[r2SCAN] Zr12Mn2CuAu (Cmmm): cell volume = 647.7 Å³, number of atoms in the cell = 32
[r²SCANh] Na2TiTeO6 (R3): cell volume (hexagonal axes) = 367.5 Å³, number of formula units Z = 3
[optB88-vdW] potassium bismuth hafnium oxide (KBiHf2O6) (R3): cell volume (hexagonal axes) = 424.7 Å³, number of formula units Z = 3
[LDA] hafnium tin oxide (Hf3SnO8) (P-43m): cell volume (12 atoms) = 127.6 Å³, volume per atom = 10.63 Å³
[MACE-MPA-0 (machine-learned potential)] scandium tantalum oxide (ScTaO4) (P-1): cell volume (Z = 2) = 135.9 Å³
[r2SCAN] CaFeO2Cl (C2/m): cell volume = 327.3 Å³, number of formula units Z = 4, volume per atom = 16.37 Å³
[LDA] rubidium thallium oxide (RbTlO2) (R-3m): cell volume (hexagonal axes, Z = 3) = 191.1 Å³, volume per atom = 15.93 Å³
[r2SCAN] strontium cobalt platinum oxide (Sr2CoPtO6) (I4/m) (remark: doubtful: it relaxed to a cell whose proportions differ from the given one's by over 8%): cell volume (Z = 2) = 239.9 Å³
[r2SCAN] GaBN2 (P-4m2): cell volume (4 atoms) = 33.71 Å³
[PBE] Ni4GeSi (P-6m2): cell volume = 68.91 Å³, number of atoms in the cell = 6, volume per atom = 11.49 Å³
[r2SCAN] scandium titanium bismuth antimonide (Sc2Ti2BiSb) (Cmcm): cell volume = 516.2 Å³, number of atoms in the cell = 24
[PBEsol] yttrium scandium indium nitride (YSc2InN4) (R-3m): cell volume (hexagonal axes) = 295.2 Å³, number of atoms in the cell = 24
[PBEsol] Ti3Si3N8 (R3): cell volume (hexagonal axes) = 463.5 Å³, number of atoms in the cell = 42, volume per atom = 11.04 Å³
[PET-OMAD-S (machine-learned potential)] intermetallic LiAg7 (Fm-3m): cell volume = 522.8 Å³, number of atoms in the cell = 32
[PET-OMAD-S (machine-learned potential)] Ag12Zn3Sn (P4/mmm): cell volume = 263.3 Å³, number of atoms in the cell = 16, volume per atom = 16.46 Å³
[PET-OMAD-S+D3(BJ) (machine-learned potential)] ordered Sn0.25Si0.75STe (P1): cell volume (12 atoms) = 314.2 Å³